First-principles data

LuLaC2 (R-3m), on the lattice of LuLaO2; r2SCAN; bulk resistivity × MFP, c direction 6.540 10⁻¹⁶ Ω m²